Calculated properties

DFT-PBEsol gives NbNiPt (C2/c) a unit cell volume (Z = 4) of 170.2 Å³ and a volume per atom of 14.18 Å³.
DFT-PBEsol gives iron tetranitride (FeN₄) (#2) a unit cell volume (Z = 1) of 36.20 Å³.
DFT-r2SCAN predicts that Cr₇Pb (#139) (remark: doubtful: it relaxed to a cell whose proportions differ from the given one's by over 8%) has a unit cell volume of 256.7 Å³, a number of formula units Z of 2 and a volume per atom of 16.05 Å³.
DFT-r2SCAN predicts that NaCoC4O4 (P-43m) has a unit cell volume (10 atoms) of 210.8 Å³.
HSE06+D3 predicts that CuGa2AsSe2 (I-4m2) has a unit cell volume (Z = 2) of 257.9 Å³.
DFT-PBEsol predicts that CuTlO₂ (#166) has a unit cell volume (hexagonal axes, 12 atoms) of 183.2 Å³.
DFT (LDA) gives D023 zirconium trialuminide a unit cell volume of 264.5 Å³ and a number of atoms in the cell of 16.
r2SCAN+rVV10 gives AgAlP2S6 (C2) a unit cell volume (20 atoms) of 406.2 Å³.